DFT results

K2MgH4 in I4/mmm; optB88-vdW; cell volume 217.2 Å³; number of atoms in the cell 14
lanthanum tungsten nitride LaWN3 in No. 127; r2SCAN meta-GGA; cell volume 126.9 Å³; number of atoms in the cell 10
tantalum tungsten molybdenum arsenide Ta3WMoAs4 in No. 8; r2SCAN meta-GGA; cell volume 321.1 Å³; number of formula units Z 2
ScRu2Sn intermetallic in No. 123; r2SCAN meta-GGA; cell volume (4 atoms) 65.52 Å³
cubic CaSiO3 perovskite in Pm-3m; r2SCAN meta-GGA; cell volume (5 atoms) 45.55 Å³; volume per atom 9.110 Å³
sodium tin arsenide NaSn4As3 in No. 166; r2SCAN meta-GGA; cell volume (hexagonal axes, Z = 3) 628.3 Å³
tantalum molybdenum nitride TaMoN in No. 129; SevenNet-0 (machine-learned potential); cell volume (Z = 2) 75.39 Å³; volume per atom 12.56 Å³
RhAl intermetallic in No. 166; r2SCAN meta-GGA; cell volume (hexagonal axes) 83.35 Å³; number of formula units Z 3
BaOs2As2 in I4/mmm; revTPSS; cell volume (10 atoms) 211.0 Å³
Mo3PdSe8 in R-3; HSE06 hybrid DFT; cell volume (hexagonal axes, Z = 3) 718.3 Å³
zirconium tantalum boride Zr2TaB6 in No. 166; DFT (PBE); cell volume (hexagonal axes) 266.1 Å³; number of formula units Z 3
BaCuZn2 intermetallic in No. 166; r2SCAN meta-GGA; cell volume (hexagonal axes, 12 atoms) 281.2 Å³; volume per atom 23.43 Å³
Re3S3Se2Te in No. 156; DFT-LDA (remark: doubtful); cell volume (Z = 1) 166.7 Å³; volume per atom 18.52 Å³
rubidium zinc fluoride Rb2ZnF5 in No. 123; r2SCAN meta-GGA; cell volume (8 atoms) 146.8 Å³; volume per atom 18.35 Å³
titanium vanadium silicide TiVSi2 in No. 166; LAK; cell volume (hexagonal axes, Z = 3) 188.1 Å³; volume per atom 15.67 Å³
Sc7SiS5 in No. 63; r2SCAN meta-GGA; cell volume (Z = 4) 960.4 Å³
titanium niobium oxide TiNb3O4 in No. 139; r2SCAN meta-GGA; cell volume (48 atoms) 584.2 Å³; volume per atom 12.17 Å³
yttrium gold germanide YAuGe in No. 186; r2SCAN meta-GGA; cell volume (6 atoms) 125.6 Å³; volume per atom 20.93 Å³
Mn2AuIn in P4/mmm; DFT (PBEsol); cell volume (Z = 1) 64.81 Å³
Tl2TiTeO6 in No. 146; r2SCAN+rVV10; cell volume (hexagonal axes, Z = 3) 498.0 Å³; volume per atom 16.60 Å³
SmSI in No. 166; r2SCAN+rVV10; cell volume (hexagonal axes) 587.5 Å³; number of formula units Z 6
CaMgAu2Ga intermetallic in No. 22; PET-OMat-S (machine-learned potential); cell volume (Z = 4) 436.3 Å³
tetragonal SnTiO3 in No. 99; DFT (PBEsol); cell volume 64.62 Å³; number of formula units Z 1; volume per atom 12.92 Å³
ordered Hf0.75Zr0.25S2 in No. 8; PET-OMAD-S+D3(BJ) (machine-learned potential); cell volume 494.4 Å³; number of atoms in the cell 24
Y3Co2Sn4 intermetallic in No. 174; PET-OMat-S (machine-learned potential); cell volume (9 atoms) 196.7 Å³
Mg2RhGa in Fm-3m; DFT (PBEsol); cell volume (Z = 4) 253.8 Å³
BaAgMgCl6 in C2; r2SCAN+rVV10; cell volume 495.4 Å³; number of formula units Z 2
HoMn12C6 in R-3m; DFT (PBE); cell volume (hexagonal axes, Z = 3) 559.2 Å³
GdY3Ir6Ga2 intermetallic in No. 160; DFT (PBEsol); cell volume (hexagonal axes, Z = 3) 631.0 Å³; volume per atom 17.53 Å³
UO2(HSO4)2 in No. 14; r2SCAN meta-GGA; cell volume 816.6 Å³; number of atoms in the cell 60
Hf3Ti2Co2Pd13 intermetallic in No. 12; r2SCAN meta-GGA; cell volume 602.8 Å³; number of atoms in the cell 40; volume per atom 15.07 Å³
zirconium hafnium nitride ZrHfN2 in No. 123; PET-OMat-S (machine-learned potential); cell volume 47.55 Å³; number of formula units Z 1